{"formula": "Pm-3m MgAg(100) on Fdd2 Sr3As4(110)", "xc": "r2SCAN+rVV10 with HSE06 band edges", "remark": "this method failed a lab check: a barrier's change between two metals on one substrate", "Schottky barrier Φ_n [eV]": 0.414, "Schottky barrier Φ_p [eV]": 0.716}
{"formula": "In₂Pt₂Sr", "sg": "C2/m, monoclinic", "xc": "r2SCAN", "absolute value of the nuclear quadrupole coupling constant of indium [MHz]": 163, "highest pure quadrupole resonance frequency of indium [MHz]": 27.0}
{"formula": "Cd₂GeAs₄ (001) grown on Zr₃GeO₈ (001)", "xc": "r2SCAN+rVV10", "work of separation [J/m^2]": 0.568, "shortest interfacial contact distance [Å]": 2.44, "interface dipole potential [eV]": -0.685}
{"formula": "MnPd₈Zn₂", "sg": "C2/m, monoclinic", "xc": "r2SCAN", "net spin moment [μB per atom]": 0.00}
{"formula": "DyGaSn", "sg": "Cmcm, orthorhombic", "case": "(111)-oriented surface", "xc": "r2SCAN", "electron work function [eV]": 3.84}
{"formula": "B₂BeC₂", "sg": "Pmmn, orthorhombic", "case": "at 600 kelvin", "xc": "r2SCAN", "phonon thermal conductivity in the a direction inside one 100 nm grain [W/mK]": 46, "phonon thermal conductivity in the b direction inside one 100 nm grain [W/mK]": 9.5, "κ_L along c in a single 100 nm grain [W/mK]": 44}
{"formula": "beta-N₄Si₃", "sg": "P6₃/m, hexagonal", "case": "oxygen-oxygen pair (O_N–O_N)", "xc": "HSE06", "magnetic moment (q = +2) [μ_B]": 0, "magnetic moment (q = 0) [μ_B]": 0}
{"formula": "Ca2LaRh", "sg": "Cmcm", "case": "(010) surface, ending in La over 2 Ca", "xc": "r2SCAN", "E_surf [J/m^2]": 0.48}
{"formula": "Al₅Cu₇Dy", "sg": "Imm2, orthorhombic", "xc": "r2SCAN", "B_0 [GPa]": 118}
{"formula": "Y4SbP2", "sg": "Cmcm", "xc": "r2SCAN+rVV10", "net spin moment [μB per atom]": 0.00}
{"formula": "Ir₂MgNb", "sg": "I4/mmm, tetragonal", "xc": "r2SCAN", "interband ε_2 at 0.5 eV": 21, "interband ε_2 at 0.75 eV": 12, "interband ε_2 at 1 eV": 14, "interband ε_2 at 1.25 eV": 17, "interband ε_2 at 1.5 eV": 18, "interband ε_2 at 2 eV": 24}
{"formula": "CTi₆Zn₂", "sg": "P4/mmm, tetragonal", "xc": "HSE06", "density of electronic states g(E) within roughly 0.2 eV on either side of the Fermi level [states/eV per atom]": 0.525, "G_VRH [GPa]": 98.28, "aggregate Young's modulus Y (VRH) [GPa]": 238.6, "C11 [GPa]": 285.4, "C12 [GPa]": 72.47, "C13 [GPa]": 79.71}
{"formula": "Cu2C3S3", "sg": "P-1", "case": "electrons", "xc": "r2SCAN+SOC", "remark": "The undoped crystal's own electrons and holes change the coefficient by 10 μV/K or more up to 10²¹ per cm³ at 300 K, up to 10²¹ at 600 K and up to 10²¹ at 900 K, and the second set's often at heavier doping and lower temperature too. Those values hang on the overlap, and on giving electrons and holes the same relaxation time. r2SCAN can close a real gap. HSE06 gives these bands no gap", "Seebeck coefficient S at T = 600 K and doping concentration 1e+18 cm⁻³ [μV/K]": -34, "Seebeck coefficient S at T = 600 K and doping concentration 1e+19 cm⁻³ [μV/K]": -34, "Seebeck coefficient S at T = 600 K and doping concentration 1e+20 cm⁻³ [μV/K]": -34, "Seebeck coefficient S at T = 600 K and doping concentration 1e+21 cm⁻³ [μV/K]": -30}
{"formula": "sulvanite-type Cu₃TaTe₄", "case": "tellurium interstitial, in the growth environment that most promotes this defect", "xc": "r2SCAN+rVV10 with HSE06 band edges", "remark": "further charges may be stable", "formation energy with the Fermi level at midgap [eV]": 2.60}
{"formula": "tetragonal LaNbO₄", "case": "+1.5% [001] uniaxial strain", "xc": "G0W0+BSE", "remark": "doubtful", "E_B of the lowest-lying direct exciton [eV]": 0.930, "excitation energy of the lowest-lying bright excitonic state [eV]": 5.842, "refractive index at λ = 589 nm from the Bethe–Salpeter equation": 2.092, "expt.": "unstrained LaNbO4 (fergusonite, C2/c): refractive index 2.077 (single crystal, least principal value)"}
{"formula": "PtS₆Se₂Sn₃", "sg": "P3m1, trigonal", "case": "-2.4% [112̄0] uniaxial strain", "xc": "PET-OMat-S+D3(BJ) (machine-learned potential)", "lowest ω_opt(Γ) (< 0 if imaginary) [1/cm]": 12.53}
{"formula": "HoNiSb", "sg": "F4̄3m, cubic", "xc": "r2SCAN", "centre of the most intense infrared absorption band [1/cm]": 177, "I_IR of the strongest band [km/mol]": 322, "total infrared absorption intensity [km/mol]": 339, "highest polar LO phonon frequency [1/cm]": 191}
{"formula": "hexagonal BaS₃V", "sg": "P6₃/mmc, hexagonal", "xc": "r2SCAN", "on-site magnetic moment m_V [μ_B]": 1.13, "on-site magnetic moment m_S [μ_B]": -0.08}
{"formula": "ILaO₉V₂", "sg": "Pbcm, orthorhombic", "case": "substitutional chlorine impurity at the oxygen site, 4d site at (0.48, 1.0, 0.25), in equilibrium with the decomposition phases", "xc": "r2SCAN with HSE06 band edges", "remark": "further charges may be stable", "formation energy with the Fermi level at midgap [eV]": 2.30}
{"formula": "F₅In₂OW", "sg": "I4mm, tetragonal", "case": "at a pressure of 12 GPa", "xc": "r2SCAN+rVV10", "density of electronic states g(E) within roughly 0.2 eV on either side of the Fermi level [states/eV per atom]": 0.566}
{"formula": "In₅La₉Ru₄", "sg": "I4/mmm, tetragonal", "xc": "r2SCAN", "electric field gradient V_zz at Ru [×10²¹ V/m²]": 21.0, "quadrupole asymmetry parameter for ruthenium": 0.09, "absolute value of the nuclear quadrupole coupling constant of ruthenium [MHz]": 234, "highest pure quadrupole resonance frequency of ruthenium [MHz]": 70.1}
{"formula": "Ag2InF6", "sg": "P21/c", "xc": "r2SCAN", "PDOS(E_F) of silver 4d orbitals per eV per atom of Ag": 0.64, "PDOS(E_F) of indium 5s orbitals per eV per atom of In": 0.001, "PDOS(E_F) of indium 5p orbitals per eV per atom of In": 0.011, "PDOS(E_F) of fluorine 2p orbitals per eV per atom of F": 0.089}
{"formula": "Ba₂InTe₅Y", "sg": "Cmc2₁, orthorhombic", "xc": "r2SCAN+rVV10", "distance to the convex hull [meV/atom]": 0.0, "cohesive energy (E_coh) [eV/atom]": 4.23, "theoretical density [g/cm3]": 5.68, "formation enthalpy with spin-orbit coupling [eV/atom]": -1.565}
{"formula": "FeO₅Te₂", "sg": "Pna2₁, orthorhombic", "xc": "r2SCAN+U shifted to the HSE06 gap", "refractive index along the a axis at 589 nm": 2.26, "n_b(589 nm)": 2.26, "refractive index for 589 nm light polarised parallel to the c-axis": 2.23}